First-principles data

trigonal SrYIO6 (P-31c) / DFT-r2SCAN / conventional cell volume (Z = 2) 275.4 Å³
HfSe2S (P21/m) / HSE06+D3 / conventional cell volume 168.7 Å³ / number of atoms in the cell 8 / volume per atom 21.09 Å³
Cd5HgS3Te2Se (Pm) / Stillinger-Weber (force field) / conventional cell volume (12 atoms) 337.6 Å³
trigonal TiVRuC (P-3m1) / DFT-PBEsol / conventional cell volume 93.48 Å³ / number of formula units Z 2 / volume per atom 11.69 Å³
trigonal Ir2Rh (P-3m1) / vdW-DF / conventional cell volume (3 atoms) 44.78 Å³
orthorhombic NdS3 (Cmcm) / BEEF-vdW / conventional cell volume 351.7 Å³ / number of formula units Z 4 / volume per atom 21.98 Å³
tetragonal MgGaAlO4 (P4122) / DFT-r2SCAN / conventional cell volume (28 atoms) 269.6 Å³
hexagonal YMgAu (P-62m) / DFT-r2SCAN / conventional cell volume 203.8 Å³ / number of atoms in the cell 9 / volume per atom 22.64 Å³